We ran r2SCAN on monoclinic CsK₂ZnF₆ [P2₁/c] and found that its cell volume V is 362.0 Å³, its number of atoms in the cell is 20 and its volume per atom is 18.10 Å³.
We ran PET-OMat-S (machine-learned potential) on tetragonal Y₄AlS₃ [I4/mmm] and found that its cell volume V is 362.5 Å³ and its number of atoms in the cell is 16.
We ran PBEsol on tetragonal Y₄Sb₃Bi [I4/mmm] and found that its cell volume V is 465.0 Å³ and its number of formula units Z is 2.
We ran HSE06 on NaCd2InSe4 [I-42m] and found that its cell volume V (Z = 2) is 477.7 Å³.
When tetragonal LaSbO₄ [I4₁/a] is calculated with HSE06, the cell volume V is 343.2 Å³ and the number of atoms in the cell is 24.
When Rb2NaScCl6 [Fm-3m] is calculated with PBEsol, the cell volume V is 1091 Å³ and the number of atoms in the cell is 40.
We ran PBEsol on hexagonal GeSi₃ [P6̄m2] and found that its cell volume V is 164.9 Å³ and its number of formula units Z is 2.
We ran r2SCAN on orthorhombic Pb₃ZnSe₂Te₂ [Amm2] and found that its cell volume V is 502.4 Å³ and its number of formula units Z is 2.
We ran vdW-DF2 on monoclinic ordered In₂.₅Ga₀.₅AsBi₂ [C2] and found that its cell volume V (24 atoms) is 933.1 Å³.
When rhombohedral Ti₂MnCo₆As₆ [R3̄] is calculated with PBEsol, the cell volume V (hexagonal axes, Z = 3) is 636.3 Å³.
When Na4H4TeS3 [Cm] is calculated with HSE06, the cell volume V (Z = 2) is 442.5 Å³.
We ran vdW-DF3-opt2 on orthorhombic ordered Zr₀.₅Ti₀.₅S [Pmma] and found that its cell volume V (8 atoms) is 128.7 Å³ and its volume per atom is 16.09 Å³.